Simulation summary

Compound & Space group & Method & Remark & Result \\
\hline
BN & #187 & r²SCAN+rVV10 & - & volume of the conventional unit cell 34.96 Å³; number of atoms in the cell 4 \\
ZnCoNbSc & #99 & r2SCAN & doubtful: the cells may be in different spin or electronic states, so their differences needn't come from the stated change & volume of the conventional unit cell (Z = 1) 63.08 Å³ \\
Zn$_7$Zr$_4$Li & #10 & r2SCAN & - & volume of the conventional unit cell (Z = 1) 199.6 Å³; volume per atom 16.63 Å³ \\
FeAs$_4$ & #15 & PBEsol & - & volume of the conventional unit cell (Z = 8) 714.3 Å³; volume per atom 17.86 Å³ \\
AlHg$_2$AgS$_4$ & #121 & PBEsol & - & volume of the conventional unit cell (16 atoms) 366.8 Å³ \\
zinc blende TaC & - & MACE-MPA-0 (machine-learned potential) & - & volume of the conventional unit cell (Z = 4) 110.5 Å³ \\
PdNbSi & #189 & PBEsol & - & volume of the conventional unit cell 133.8 Å³; number of formula units Z 3 \\
SnInSe & #166 & r²SCAN+D3(BJ) & - & volume of the conventional unit cell (hexagonal axes) 570.3 Å³; number of formula units Z 6; volume per atom 31.69 Å³ \\
Al$_4$GaInP$_2$Sb$_4$ & #8 & PET-OMat-S (machine-learned potential) & - & volume of the conventional unit cell (Z = 2) 664.2 Å³ \\
InLiO & Pma2 & optB88-vdW & - & volume of the conventional unit cell 197.8 Å³; number of formula units Z 4 \\
GaBe$_2$Ru & #225 & r2SCAN & - & volume of the conventional unit cell 173.4 Å³; number of atoms in the cell 16; volume per atom 10.84 Å³ \\
rhombohedral SbI$_3$ & #148 & PET-MAD-S 1.6+D3(BJ) (machine-learned potential) & - & volume of the conventional unit cell (hexagonal axes) 978.3 Å³; number of atoms in the cell 24 \\
SrFeSi2O6 & P21/c & r²SCAN+U & - & volume of the conventional unit cell 473.6 Å³; number of atoms in the cell 40 \\
CsRb3I4 & Pm-3m & PBEsol & - & volume of the conventional unit cell 405.7 Å³; number of formula units Z 1 \\
rock salt PbSe & - & PBE & - & volume of the conventional unit cell (Z = 4) 240.4 Å³ \\
NiK$_3$O$_2$ & #136 & mBEEF & - & volume of the conventional unit cell 262.3 Å³; number of formula units Z 2 \\
Co$_6$CsGe$_8$ & #191 & r2SCAN & - & volume of the conventional unit cell (Z = 1) 274.5 Å³ \\
CaZnPb & P3m1 & r2SCAN & - & volume of the conventional unit cell 230.4 Å³; number of formula units Z 3 \\
Al$_4$GaSb$_2$As$_3$ & #119 & PBEsol & - & volume of the conventional unit cell (20 atoms) 504.4 Å³ \\
VZrAs & #11 & r2SCAN & - & volume of the conventional unit cell 301.0 Å³; number of atoms in the cell 18 \\
TiSiO4 & I-4 & PW91 & - & volume of the conventional unit cell (12 atoms) 252.5 Å³; volume per atom 21.04 Å³ \\
Ga$_4$PAs$_3$ & #115 & GFN1-xTB (tight binding) & - & volume of the conventional unit cell (8 atoms) 189.1 Å³ \\
WCa$_3$O$_6$ & #14 & r2SCAN & - & volume of the conventional unit cell (Z = 2) 256.7 Å³ \\
VZrHf$_2$N$_2$ & #6 & PBEsol & - & volume of the conventional unit cell (6 atoms) 83.80 Å³ \\
HfAu$_2$S$_3$ & #2 & r²SCAN+rVV10 & - & volume of the conventional unit cell (12 atoms) 268.6 Å³; volume per atom 22.38 Å³ \\
SrCdO2 & R-3m & r2SCAN & - & volume of the conventional unit cell (hexagonal axes, Z = 3) 178.2 Å³ \\
CsRbH2Se2 & P1 & WC & - & volume of the conventional unit cell 182.7 Å³; number of formula units Z 1 \\
CrCu$_2$Ba$_2$F$_{12}$ & #2 & r²SCAN+U & - & volume of the conventional unit cell (Z = 1) 223.7 Å³ \\
Co$_4$CaAs$_{12}$ & #204 & r2SCAN & - & volume of the conventional unit cell (34 atoms) 572.9 Å³; volume per atom 16.85 Å³ \\
Ru & Fm-3m & rev-vdW-DF2 & - & volume of the conventional unit cell 54.25 Å³; number of atoms in the cell 4 \\
antifluorite Li$_2$O & - & RPBE & - & volume of the conventional unit cell 107.2 Å³; number of formula units Z 4 \\
Sn$_2$Se$_3$Te & #156 & PBE+D3(BJ) & - & volume of the conventional unit cell (6 atoms) 157.9 Å³ \\